Simulation summary

HSE gives Ag2TeSe3 (Immm) a calculated band gap with spin-orbit coupling of 0.00 eV.
AM05 predicts that YGaN$_{2}$ (P$\bar{4}$m2, No. 115) has an elastic Debye temperature of 338.7 K.
HSE predicts that Si on Ga's site in Ga7AlSb8 (F-43m) (site 4a at 0 0 0) has a transition level above valence band (+1/0) of 0.93 eV and a transition level below conduction band (+1/0) of 0.00 eV.
r²SCAN predicts that Sr$_{2}$MgPd$_{3}$As$_{4}$ (P$\bar{4}$m2, No. 115) has an elastic constant (C11) of 123 GPa, an elastic constant (C12) of 53.6 GPa, an elastic constant (C13) of 67.5 GPa, an elastic constant (C33) of 125 GPa, an elastic constant (C44) of 39.2 GPa and an elastic constant (C66) of 23.3 GPa.
r2SCAN+rVV10 gives C$_{9}$H$_{14}$F$_{6}$N$_{3}$P (P$\bar{1}$, No. 2) a formation energy of -0.72 eV per atom.
r²SCAN predicts that La$_{6}$Pd$_{13}$Zn$_{4}$ (Im$\bar{3}$m, No. 229) has a shear modulus of 37 GPa and a Young's modulus of 98 GPa.
r2SCAN, at 300 K with vibrations predicts that Sm2Ir2Cu (Immm) has a volume at 300 K with vibrations by r2SCAN of 20.34 Å³ per atom.
AMSET without the carriers' screening of phonons (r2SCAN's bands fitted to HSE06's, with spin-orbit coupling) gives SrPo (strontium polonide) (Fm$\bar{3}$m, No. 225) a mobility of electrons at 900 K by AMSET of 14 cm²/(V s), a peak power factor with electrons at 900 K by AMSET of 16.1 μW/(cm K²), a Seebeck coefficient with 10¹⁹ electrons per cm³ at 900 K by AMSET of -434 μV/K, a peak figure of merit with electrons at 900 K for an assumed lattice of 0.82, a mobility of electrons at 900 K by AMSET along the second-best axis of 14 cm²/(V s) and a rate at which polar phonons scatter electrons in the pure crystal at 900 K of 332.7 per ps.
HSE gives MnSe2O5 (Pbcn) a calculated band gap of 3.56 eV.
r²SCAN gives Co2MnAl (Fm-3m) a largest atomic moment of 2.86 μB, a magnetisation of 1.06 T, a size of the spin polarisation at Fermi level of 37 % and a lead of parallel spins over the best other order of 40 meV per magnetic atom. Experimentally, it has a saturation magnetisation of 0.988 T (bulk).
r²SCAN predicts that Ba$_{2}$PtCu$_{6}$Ga (R$\bar{3}$m, No. 166) has an absorption of a small sphere in water (400 to 700 nm) of 24 μm²/μm³ and an absorption of a small sphere in water (700 to 1350 nm) of 5.7 μm²/μm³.
r²SCAN predicts that Ca2Rh4CuSb3 (P-4m2) has a states at Fermi level with spin-orbit coupling of 0.56 per eV per atom.
r2SCAN with spin–orbit coupling gives mobile electrons in Ba$_{2}$HfTiO$_{6}$ (P4mm, No. 99) a highest power factor over relaxation time (300 K) of 6.7 ×10¹⁰ W/(m K² s), a highest power factor over relaxation time (600 K) of 20 ×10¹⁰ W/(m K² s) and a highest power factor over relaxation time (900 K) of 39 ×10¹⁰ W/(m K² s).
HSE gives Ag$_{3}$Ni$_{2}$F$_{7}$ (I4/mmm, No. 139) an electronic permittivity of 2.79, a refractive index of 1.67, a birefringence of 0.012, a reflectance below the gap of 0.063 and an electronic polarisability of 13.9 Å³ per formula unit.
r²SCAN gives LiLu2IrO6 (P21/c) a magnetic moment of 0.00 μB per atom.
r2SCAN+rVV10 predicts that K$_{2}$Pb$_{2}$Te$_{2}$S (C2/m, No. 12) has a calculated least direct gap of 1.27 eV and a calculated band gap with spin-orbit coupling of 0.51 eV.
r²SCAN gives La$_{2}$IrAgZn (P2$_{1}$/m, No. 11) a width of hyperbolic range of 0.00 eV and a mean interband ε2 from 800 to 2500 nm of 44.
r²SCAN predicts that NbRhSi (Pnma, No. 62) has an interband ε2 (0.5 eV) of 46, an interband ε2 (0.75 eV) of 47, an interband ε2 (1 eV) of 32, an interband ε2 (1.25 eV) of 34, an interband ε2 (1.5 eV) of 37 and an interband ε2 (2 eV) of 28.
r²SCAN predicts that Sr2Cu5Al5 (Amm2) (remark: metallic, and in good metals electrons carry most of the heat) has a bulk over shear modulus of 1.75, a longitudinal sound speed of 5.27 km/s, a transverse sound speed of 3.00 km/s, a mean sound speed of 3.34 km/s, a Debye temperature of 378 K and a minimum lattice thermal conductivity of 0.91 W/(m K).
r²SCAN gives Ni$_{3}$Si$_{2}$ (Fdd2, No. 43) an interband ε2 (3 eV) of 12 and an interband ε2 (5 eV) of 10.
r²SCAN predicts that Ba$_{2}$Ga$_{3}$Al$_{6}$ (P$\bar{6}$2m, No. 189) has a plasma frequency of 3.39 eV, a rms Fermi velocity of 5.85 ×10⁵ m/s, a resistivity times mean free path of 26.1 ×10⁻¹⁶ Ω m², a lowest plasma frequency of 3.32 eV, a highest plasma frequency of 3.53 eV and a resistivity times mean free path along best axis of 23.4 ×10⁻¹⁶ Ω m².
r²SCAN predicts that YPdAg$_{2}$ (Cmcm, No. 63) has an absorption of a small sphere in water (400 to 700 nm) of 24 μm²/μm³ and an absorption of a small sphere in water (700 to 1350 nm) of 5.0 μm²/μm³.
GGA-PBEsol gives IrPt7 (Fm-3m) an electron-phonon coupling constant λ of 0.534 and an electrons' mean free path at 300 K of 3.914 nm.
HSE predicts that the (10$\bar{1}$0) facet of Fe$_{3}$Al$_{2}$Ge (P6$_{3}$/mmc, No. 194) (4.2 Å film) has a density of states within about 0.2 eV of the Fermi level of 0.162 states/eV per atom, a spin polarisation near the Fermi level of 30.74 % and a largest spin moment on one atom of 2.924 μB.
HSE predicts that Ga2At3 (I41/amd) (+1.5% biaxial strain in the (110) plane) (remark: doubtful) has a density of states within about 0.2 eV of the Fermi level of 0.102 states/eV per atom.
PET-OMAD-S (machine-learned potential) predicts that SrCa$_{4}$CdTe$_{6}$ (C2/m, No. 12) has a volume of 31.3 Å³ per atom.
r2SCAN+rVV10 with HSE06 band edges predicts that a Pt(111) contact to ZnSiN$_{2}$(100) (remark: this method failed a lab check: a barrier's change between two metals on one substrate) has an electron barrier of 2.94 eV and a hole barrier of 1.94 eV.
r2SCAN+rVV10 shifted to the HSE06 gap predicts that CsCeTiS$_{4}$ (P2$_{1}$/m, No. 11) has a refractive index at 589 nm (nearly perpendicular to the ab plane) of 2.10, a refractive index at 589 nm (along b) of 2.13 and a refractive index at 589 nm (at 3° from a) of 2.24.
r²SCAN predicts that BaLi$_{2}$AgZn (I4mm, No. 107) (remark: without LO-TO splitting) has a highest zone-center phonon of 283 cm⁻¹.
r2SCAN with spin–orbit coupling gives C$_{14}$H$_{24}$Cl$_{2}$N$_{4}$O$_{10}$ (P$\bar{1}$, No. 2) a valence spin splitting of 0.00 meV, a valence spin splitting coefficient α of 0.00 eV Å, a conduction spin splitting of 0.00 meV and a conduction spin splitting coefficient α of 0.00 eV Å.
r2SCAN shifted to the HSE06 gap predicts that Na$_{2}$CaGe$_{6}$O$_{14}$ (C2, No. 5) has a refractive index at 589 nm (at 5° from a) of 1.74, a refractive index at 589 nm (along b) of 1.74 and a refractive index at 589 nm (nearly perpendicular to the ab plane) of 1.79.
GGA-PBEsol gives CsK$_{2}$P (Fm$\bar{3}$m, No. 225) a lowest optical phonon at the zone centre (negative if imaginary) of 67.97 cm⁻¹ and a birefringence (extraordinary less ordinary index) of 0.000.